Simulation summary

When NbCoAl2 in I-4m2 is calculated with MACE-MPA-0 (machine-learned potential), the unit-cell volume is 117.8 Å³ and the number of atoms in the cell is 8.
We ran optB88-vdW on ordered SrMgSe0.5S1.5 in Pmm2 and found that its unit-cell volume is 194.3 Å³ and its number of atoms in the cell is 8.